Simulation summary

1. monoclinic Hf$_{2}$TiSe$_{4}$ in C2/m, No. 12: r²SCAN modulus of rigidity 45.9 GPa, elastic modulus 113 GPa, Poisson's ratio (μ) 0.23, crystallographic density D$_{x}$ 7.93 g/cm³, bulk modulus 71.0 GPa, universal elastic anisotropy index 0.61
2. orthorhombic Y$_{3}$InSe$_{6}$ in Cmc2$_{1}$, No. 36: r2SCAN+rVV10 modulus of rigidity 28 GPa, elastic modulus 72 GPa
3. hexagonal La$_{3}$AuGeS$_{7}$ in P6$_{3}$, No. 173: r²SCAN modulus of rigidity 33.8 GPa, elastic modulus 86.5 GPa, Poisson's ratio (μ) 0.28, crystallographic density D$_{x}$ 5.39 g/cm³, bulk modulus 66.0 GPa, universal elastic anisotropy index 0.03
4. Mg5VRh6 in Cmmm: r²SCAN modulus of rigidity 72 GPa, elastic modulus 184 GPa
5. cubic ZrCoIrAl in F$\bar{4}$3m, No. 216: r²SCAN modulus of rigidity 85.9 GPa, elastic modulus 224 GPa, Poisson's ratio (μ) 0.30, crystallographic density D$_{x}$ 10.1 g/cm³, bulk modulus 188 GPa, universal elastic anisotropy index 0.24
6. orthorhombic Ti$_{3}$VC$_{3}$ in Cmcm, No. 63: r²SCAN modulus of rigidity 145 GPa, elastic modulus 354 GPa, Poisson's ratio (μ) 0.22, crystallographic density D$_{x}$ 4.90 g/cm³, bulk modulus 214 GPa, universal elastic anisotropy index 0.17
7. rhombohedral MgZrN$_{2}$ in R$\bar{3}$m, No. 166: r²SCAN modulus of rigidity 134 GPa, elastic modulus 325 GPa
8. orthorhombic Ba$_{3}$MgTl in Pmc2$_{1}$, No. 26: r2SCAN+rVV10 modulus of rigidity 6 GPa, elastic modulus 17 GPa